DFT results

With dielectric-dependent PBE0, we obtain for a-Mg$_{0.6}$B$_{0.4}$O$_{1.2}$ in contact with Si (remark: a learned potential made the glass; this method failed its lab check) a calculated E$_{g}$ of the dielectric of 7.500 eV.
With dielectric-dependent PBE0, we obtain for amorphous La0.9Ti0.1O1.55 on monolayer WSe2 (remark: a learned potential made the glass; this method failed its lab check) a calculated E$_{g}$ of the dielectric of 5.115 eV.
With dielectric-dependent PBE0, we obtain for a-Ca$_{2}$Y$_{2}$O$_{5}$ in contact with 4H-SiC (remark: a learned potential made the glass) a calculated E$_{g}$ of the dielectric of 5.33 eV.
With dielectric-dependent PBE0, we obtain for a-Ga$_{0.8}$B$_{0.2}$O$_{0.91}$N$_{0.39}$ in contact with GaN (remark: a learned potential made the glass) a calculated E$_{g}$ of the dielectric of 3.967 eV.